| Compound | Symmetry | Case | Theory | Remark | Result |
|---|---|---|---|---|---|
| Mg2Cd2Hg2TeS5 | C2 | +3% uniaxial strain along [010] | HISS | - | calculated VBM–CBM gap 1.95 eV |
| chalcopyrite CuBSe$_2$ | - | - | r2SCAN | - | atomic volume 16.9 Å³/atom |
| Tl3Sc3USe8 | R-3m | - | r2SCAN+rVV10 | - | m*$_{DOS}$ (electrons) 6.6 m_0; CB effective density of states at 300 K 4.3e+20 per cm³; gap to the next-higher conduction band in the same spin channel 0.16 eV; effective hole mass 1.2 m_0; hole DOS effective mass 0.85 m_0; effective density of states at the valence band edge at 300 K 2e+19 per cm³ |
| Zr4VIrGa2 | I4/mmm | - | r2SCAN | doubtful: the cell and its end members may not have kept one structure | excess enthalpy over a mechanical mixture of I4/mmm Zr$_5$IrGa$_2$ and I4/mmm V$_5$IrGa$_2$ -67.76 meV/atom |
| BaMg$_{11}$Zn intermetallic | C2/m | - | r2SCAN | - | ΔH$_f$ -0.06 eV/atom |
| Cu$_2$ZnSiTe$_2$Se$_2$ | C2 | - | r2SCAN+rVV10 | - | atomic volume 23.4 Å³/atom |
| C$_6$H$_8$NO$_3$P | P2$_1$ | - | r2SCAN+rVV10 | - | H–O nearest-neighbor distance 1.02 Å; H–N nearest-neighbor distance 1.05 Å; C–H nearest-neighbor distance 1.08 Å; smallest carbon–carbon separation d$_{min}$ 1.39 Å; P–O nearest-neighbor distance 1.51 Å |
| HfZrFe intermetallic | C2/m | - | r2SCAN | - | θ$_{CW}$ 264 K |
| AgAl$_2$AsTe$_2$ | I$\bar{4}$m2 | - | DD-r2SCANH with spin-orbit coupling | - | DD-r2SCANH minimum direct gap minus fundamental gap 0.00 eV |
| Al$_3$GaTeSe$_2$S | Pm | - | rev-vdW-DF2 | doubtful | m$_e$* 0.41 m_0 |
| InSiP | R3m | - | HSE06 | - | calculated E$_g$ (direct) 1.536 eV |
| PaCl$_5$ (110) (C2/c) on Si (111) (Fd$\bar{3}$m) | - | - | r2SCAN+rVV10 with HSE06 band edges | - | valence band offset ΔE$_v$ (positive if lower in Si) -2.32 eV; conduction band offset ΔE$_c$ (positive if lower in Si) 0.07 eV |